First-principles data

DFT (PBE) run on Fe7CoN2 (P4/mmm) (remark: another spin order may be lower) finished: total spin moment = 18.80 μB per formula unit
r2SCAN+rVV10 run on Pd15OsLa16Sb32 (I-42m) finished: total spin moment = 0.00 μB per formula unit
r2SCAN meta-GGA run on BeNi2Ho2B6 (Cmmm) (remark: 4f moments left out) finished: total spin moment = 0.00 μB per formula unit
r2SCAN meta-GGA run on Heusler SnVNi2 (remark: in its own antiferromagnetic order) finished: total spin moment = 0.00 μB per formula unit
r2SCAN meta-GGA run on lanthanum nickel carbide (LaNiC2) (I4_1md) finished: total spin moment = 0.5 μB per formula unit
r2SCAN meta-GGA run on HfCuLiS3 (Cmc2_1) finished: total spin moment = 0.00 μB per formula unit
r2SCAN meta-GGA run on Mn5RuO8 (C2/m) finished: total spin moment = 0.00 μB per formula unit
HSE06 hybrid DFT run on Mg5Al2Te8 (I-4m2) finished: total spin moment = 0.00 μB per formula unit
AM05 run on WCo4Al5 (P4/mmm) finished: total spin moment = 0.00 μB per formula unit
DFT-LDA run on SrCuMnGe2 (I-4m2) (remark: other calculations of this phase find no net moment) finished: total spin moment = 2.80 μB per formula unit
r2SCAN meta-GGA run on Al2Fe3W (P4/mmm) finished: total spin moment = 0.00 μB per formula unit
r2SCAN meta-GGA run on Al5Co2Ti (I4/mmm) finished: total spin moment = 0.00 μB per formula unit
DFT (PBE) run on Al2BiTiO6 (R3) (remark: another spin order may be lower) finished: total spin moment = 1.0 μB per formula unit
r2SCAN meta-GGA run on AlNaP2 (I-4m2) finished: total spin moment = 0.00 μB per formula unit
r2SCAN+rVV10 run on MnTlCs2Cl6 (Fm-3m) (remark: other calculations of this phase find no net moment) finished: total spin moment = 4.0 μB per formula unit
r2SCAN meta-GGA run on KMoF4 (Immm) finished: total spin moment = 0.00 μB per formula unit